compound, space group, theory, result
Ta6IrSn, No. 200, r²SCAN, unit cell volume 141.9 Å³; number of formula units Z 1
Pt2Pd3Cu, P4/mmm, vdW-DF2, unit cell volume 99.46 Å³; number of atoms in the cell 6; volume per atom 16.58 Å³
empressite (AgTe), -, r2SCAN+D4, unit cell volume (Z = 16) 835.8 Å³
zinc monoxide, No. 65, r²SCAN, unit cell volume (28 atoms) 308.6 Å³
NbIr, No. 51, r²SCAN, volume of the unit cell (12 atoms) 190.4 Å³
La3AgO, No. 63, r²SCAN, volume of the conventional unit cell (20 atoms) 515.4 Å³
W4IrB4, No. 12, r²SCAN, cell volume (Z = 2) 196.4 Å³
Hf4LiCu, Cmmm, PET-OMat-S (machine-learned potential), cell volume (12 atoms) 231.1 Å³
WSiC2, No. 186, GGA-PBE, unit-cell volume (Z = 2) 94.19 Å³
disodium molybdate, No. 227, rev-vdW-DF2, volume of the unit cell 758.2 Å³; number of formula units Z 8
Ba2Zn3In, No. 8, r²SCAN, cell volume 329.9 Å³; number of atoms in the cell 12; volume per atom 27.49 Å³
HfZrNiP, No. 11, PET-OMat-S (machine-learned potential), unit cell volume 131.7 Å³; number of atoms in the cell 8
Cs2Cu2In2Te5, No. 82, r2SCAN+rVV10, cell volume 1581 Å³; number of formula units Z 4
FePd8, No. 139, r²SCAN, unit cell volume 264.4 Å³; number of formula units Z 2
tribarium diphosphide, No. 122, r2SCAN+rVV10, unit-cell volume (80 atoms) 2797 Å³
CsYbI3, No. 62, GGA-PBEsol, cell volume V (20 atoms) 867.3 Å³
In3GaP3Sb, No. 160, r2SCAN+SOC, unit cell volume (hexagonal axes) 635.1 Å³; number of atoms in the cell 24; volume per atom 26.46 Å³
rock-salt SnTe, Fm-3m, DFT-LDA, conventional cell volume (Z = 4) 243.9 Å³; volume per atom 30.49 Å³
mercury(II) telluride, No. 141, r2SCAN+D4, conventional cell volume 237.0 Å³; number of atoms in the cell 8; volume per atom 29.62 Å³
gamma-tungstia, -, BEEF-vdW, unit cell volume 456.0 Å³; number of formula units Z 8
covellite copper(II) sulphide, No. 194, GGA-PBEsol, unit-cell volume (12 atoms) 195.8 Å³
SnGeO4, No. 47, r²SCAN, unit cell volume 129.7 Å³; number of formula units Z 2
nitrosyl fluoride, No. 19, r2SCAN+rVV10, volume of the conventional unit cell 160.6 Å³; number of atoms in the cell 12; volume per atom 13.38 Å³
MoRe3, No. 194, GGA-PBEsol, cell volume V (Z = 2) 118.3 Å³
Mn4Pt2LiCu, No. 21, r²SCAN, unit-cell volume 222.9 Å³; number of formula units Z 2
LuCuO2, No. 166, GGA-PBEsol, "conventional cell volume (hexagonal axes, 12 atoms) 171.6 Å³; volume per atom 14.30 Å³"
HgZrO3, No. 167, r²SCAN, "unit cell volume (hexagonal axes, Z = 6) 398.4 Å³"
NiFeHTeO6, No. 4, r2SCAN+U, volume of the conventional unit cell 199.6 Å³; number of formula units Z 2
CsLaCdN2, No. 36, PET-MAD-S 1.6 (machine-learned potential), volume of the conventional unit cell (Z = 4) 425.6 Å³; volume per atom 21.28 Å³
BaInSiF, No. 129, r²SCAN, unit cell volume (8 atoms) 190.9 Å³
Pd2AgS4, No. 10, GGA-PBEsol, unit-cell volume 261.8 Å³; number of formula units Z 2
Sn2SiO4, P2, r2SCAN+rVV10, cell volume (Z = 11) 1171 Å³; volume per atom 15.21 Å³